According to r2SCAN, AlAu3Sr2 (Pmm2, #25) has a volume of the unit cell (Z = 1) of 153.1 Å³.
At the r2SCAN level, BBi2Ti3Zr3 (P-62m, #189) shows a volume of the unit cell (Z = 1) of 174.9 Å³.
According to r2SCAN, CdCo4Zr (F-43m, #216) has a volume of the unit cell (24 atoms) of 330.2 Å³ and a volume per atom of 13.76 Å³.
According to r2SCAN+D3(BJ), BiS6SbSc2 (Cm, #8) has a volume of the unit cell of 460.9 Å³, a number of formula units Z of 2 and a volume per atom of 23.04 Å³.
At the PBE+D3(BJ) level, C3Sn (P-6m2, #187) shows a volume of the unit cell (4 atoms) of 62.29 Å³.
At the r2SCAN level, N10Sc2Zr7 (R-3m, #166) shows a volume of the unit cell (hexagonal axes) of 692.0 Å³ and a number of formula units Z of 3.
According to r2SCAN, Cd3S2Se4Zn3 (P3m1, #156) has a volume of the unit cell of 295.0 Å³ and a number of formula units Z of 1.
According to PBEsol, Sn2CGe (Pmn21) has a volume of the unit cell (8 atoms) of 171.0 Å³ and a volume per atom of 21.37 Å³.
At the PET-OMAD-S (machine-learned potential) level, PbSeTeZn (R3m, #160) shows a volume of the unit cell (hexagonal axes) of 302.3 Å³ and a number of formula units Z of 3.
According to MACE-MPA-0 (machine-learned potential), NbNi2 (Fd-3m, #227) has a volume of the unit cell (24 atoms) of 314.1 Å³.
According to SevenNet-0 (machine-learned potential), Cd4HfSn3O12 (P-1) has a volume of the unit cell (Z = 1) of 253.8 Å³ and a volume per atom of 12.69 Å³.
According to PBEsol, B6K (Pm-3m, #221) has a volume of the unit cell (Z = 1) of 74.27 Å³.
According to rev-vdW-DF2, BiSbSnTe4 (R3m, #160) has a volume of the unit cell (hexagonal axes, 21 atoms) of 701.3 Å³.
According to rev-vdW-DF2, GaInN2 (P-62m, #189) has a volume of the unit cell of 209.7 Å³, a number of formula units Z of 3 and a volume per atom of 17.48 Å³.
At the PET-OMat-S (machine-learned potential) level, Cs2Fe3ZrF12 (R-3m) shows a volume of the unit cell (hexagonal axes) of 996.8 Å³, a number of formula units Z of 3 and a volume per atom of 18.46 Å³.
At the rSCAN level, Cu2MgSc (Fm-3m, #225) shows a volume of the unit cell (16 atoms) of 255.1 Å³ and a volume per atom of 15.95 Å³.
At the SCAN level, kotulskite (PdTe) (P63/mmc, #194) shows a volume of the unit cell (4 atoms) of 84.27 Å³.
At the PBEsol level, L10 NiPt (P4/mmm, #123) shows a volume of the unit cell (2 atoms) of 25.66 Å³ and a volume per atom of 12.83 Å³.
According to SevenNet-0+D3(BJ) (machine-learned potential), HgHfBr6 (R-3) has a volume of the unit cell (hexagonal axes) of 717.7 Å³ and a number of atoms in the cell of 24.
According to r2SCAN, Ba3HfO5 (I-42m) has a volume of the unit cell of 1338 Å³ and a number of atoms in the cell of 72.
At the r2SCAN level, AlO6Y3 (Cmc21, #36) shows a volume of the unit cell (40 atoms) of 522.0 Å³.
At the r2SCAN level, ScW (P4/nmm, #129) shows a volume of the unit cell of 241.9 Å³ and a number of atoms in the cell of 12.
At the SevenNet-l3i5 (machine-learned potential) level, AlAs3GaIn (Cm, #8) shows a volume of the unit cell (12 atoms) of 307.3 Å³.
According to r2SCAN, stannite CoCu2S4Sn has a volume of the unit cell of 310.2 Å³ and a number of atoms in the cell of 16.
According to GFN1-xTB (tight binding), ordered InP0.75As0.25 (R3m, #160) has a volume of the unit cell (hexagonal axes, 24 atoms) of 646.2 Å³.
At the LDA level, HfSiC2 (P63mc) shows a volume of the unit cell of 101.6 Å³, a number of formula units Z of 2 and a volume per atom of 12.70 Å³.
According to GFN1-xTB (tight binding), Al5As4In2P3 (R3m, #160) has a volume of the unit cell (hexagonal axes) of 956.0 Å³ and a number of formula units Z of 3.
According to PET-MAD-S 1.6 (machine-learned potential), As2In5P3 (R3m, #160) has a volume of the unit cell (hexagonal axes) of 803.3 Å³ and a number of formula units Z of 3.
According to LDA, Na2PSe4Tl (I-42m, #121) has a volume of the unit cell of 413.5 Å³ and a number of atoms in the cell of 16.
According to MACE-MPA-0 (machine-learned potential), ScTlZn (P63/mmc, #194) has a volume of the unit cell of 124.3 Å³ and a number of formula units Z of 2.
At the PET-OMat-S (machine-learned potential) level, HfZr3Ti4Ge4 (Amm2) shows a volume of the unit cell of 433.1 Å³, a number of formula units Z of 2 and a volume per atom of 18.05 Å³.
At the HSE06 level, Cu2MnS2Se2Ti (Fmm2, #42) (remark: not the ground state) shows a volume of the unit cell of 681.7 Å³ and a number of atoms in the cell of 32.